We ran r²SCAN+rVV10 on Pm-3m RbMnF3(111) on 4H SiC(10-10) and found that its work of separation is 1.93 J/m², its shortest distance across is 1.63 Å and its interface dipole is 0.344 eV.
We ran perturbation theory (r²SCAN) on Mg3SeS2 (space group C2/c, #15) (temperature: 900, bands: hse06, carriers: holes, doping: 19) and found that its electronic permittivity, as AMSET was given it is 5.2.
When a Zn16AuSc2(0001) slab (space group R3m, #160) is calculated with DFT (r2SCAN) (remark: on the ScZn3 side of (0001), next to Sc and Zn), the energy of CH4's fragments side by side in r2SCAN is -0.01 eV.
We ran DFT (r2SCAN) on Ga2Sb (space group P63/mmc, #194) (uniaxial strain ε = +1.2% along [0001]) (remark: doubtful) and found that its energy relative to the unstrained cell is 0.591 meV/atom.
When Au2Pt2Ca7 (space group Imm2, #44) is calculated with DFT (r2SCAN), the elastic constant (C11) is 66.6 GPa, the elastic constant (C12) is 39.2 GPa, the elastic constant (C13) is 39.7 GPa, the elastic constant (C22) is 59.8 GPa, the elastic constant (C23) is 28.5 GPa and the elastic constant (C33) is 64.7 GPa.
When Ru2TaHf (space group P4/mmm, #123) is calculated with DFT (r2SCAN), the magnetisation is 0.066 T and the spin polarisation at Fermi level is 45 %.
We ran r²SCAN+rVV10 on GaCsO2 (space group Fd-3m, #227) and found that its energy of formation is -2.02 eV per atom.
We ran r²SCAN+U on WScO4 (space group P-1, #2) and found that its bulk modulus is 189 GPa.